Calculated properties

Fr3RbCu3Ag [Fmmm]; PET-MAD-S 1.6 (machine-learned potential); cell volume V: 2630 Å³; number of atoms in the cell: 64
tetragonal In₄SbP₃ [P4̄m2, No. 115]; r2SCAN+rVV10; volume of the unit cell: 220.6 Å³; number of formula units Z: 1
monoclinic Li₁₀Be₂O₇ [C2, No. 5]; PBE; conventional cell volume: 315.0 Å³; number of atoms in the cell: 38; volume per atom: 8.290 Å³
rhombohedral Ga₈P₅As₂Sb [R3m, No. 160]; vdW-DF-C09; unit-cell volume (hexagonal axes): 1071 Å³; number of formula units Z: 3
orthorhombic TiPtSi₂ [Pmn2₁, No. 31]; MACE-MPA-0 (machine-learned potential); unit-cell volume: 114.7 Å³; number of atoms in the cell: 8; volume per atom: 14.33 Å³
trigonal AgIr₂Sn₂ [P3̄m1, No. 164]; r2SCAN; unit-cell volume: 94.95 Å³; number of formula units Z: 1
tetragonal AuInGa₄Se₈ [P4̄2m, No. 111]; r2SCAN; conventional cell volume: 356.3 Å³; number of formula units Z: 1; volume per atom: 25.45 Å³
orthorhombic TiSn₇O₁₆ [Pmmm, No. 47]; r2SCAN+rVV10; unit cell volume: 283.2 Å³; number of atoms in the cell: 24
trigonal Ta₂W₃C₂N₃ [P3m1, No. 156]; PBE; volume of the conventional unit cell (10 atoms): 105.7 Å³; volume per atom: 10.57 Å³
orthorhombic RbO [Immm, No. 71]; PBE+D3(BJ); unit cell volume (8 atoms): 178.2 Å³
orthorhombic Ru₁₁Ir [Pmm2, No. 25]; r2SCAN; volume of the unit cell (Z = 1): 162.5 Å³
monoclinic Pt₇PdGeSi₇ [Pm, No. 6]; PBEsol; unit cell volume (16 atoms): 240.2 Å³
cubic Mg₃NiO₄ [Pm3̄m, No. 221]; MACE-MPA-0 (machine-learned potential) (remark: not the ground state); conventional cell volume (Z = 1): 77.03 Å³; volume per atom: 9.629 Å³
tetragonal Rb₂MgCl₄ [I4/mmm, No. 139]; r2SCAN+rVV10; unit cell volume: 394.2 Å³; number of formula units Z: 2; volume per atom: 28.16 Å³
rhombohedral Ga₄BP₅ [R3m, No. 160]; r2SCAN+D3(BJ); conventional cell volume (hexagonal axes): 549.3 Å³; number of formula units Z: 3
cubic BaTiO3 [Pm-3m]; PBE; volume of the conventional unit cell (5 atoms): 65.60 Å³